compound  space group  theory  reflectance dip wavelength [nm]  reflectivity at the dip [%]
CaYCuGa  F-43m  r²SCAN  720  36
TiAgIn2  P4/mmm  r²SCAN  630  50
La2Pd4GaAs3  P-4m2  r²SCAN  600  41
CuAgAu₂  P4/mmm  r²SCAN  440  41
La2PtAg  P4/mmm  r²SCAN  720  41
Sc₂Rh₆C  Fm-3m  r²SCAN  700  49
NiAu2Zn4  I4/mmm  r²SCAN  390  42
Ba2Pd4Ge3Bi  P-4m2  r²SCAN  450  32
Hf₂Ir₂Al  Immm  r²SCAN  520  35
CaMgAgGe₂  I-4m2  r²SCAN  400  39
CaCuAs₂  Cmcm  r²SCAN  440  38
Ti₂PdC  P6₃/mmc  r²SCAN  640  42
Y₃Mg₃Pt₂Al  P-62m  r²SCAN  410  48
Mn₃Co₄Ga  I4/mmm  r²SCAN  740  36
Sc₃CuGa₃Ge₂  P-62m  r²SCAN  520  51
Lu₅Sn₃O  P6₃/mcm  r²SCAN  690  42
Mg4AgIn5  P4/mmm  r²SCAN  480  81
TiVMn₂  P4/mmm  r²SCAN  520  46
Ca₂Au₃In  Imm2  r²SCAN  390  34
Y₆MgIn  P4/mmm  r²SCAN  410  38
Fe₅Rh₃  Cmmm  r²SCAN  560  54
DyPtIn  P-62m  r²SCAN  720  44
Ca4PtAu  P4/mmm  r²SCAN  430  51
MgPd₄Sb₂  P4/mmm  r²SCAN  510  23
MnCo  Imma  r²SCAN  580  46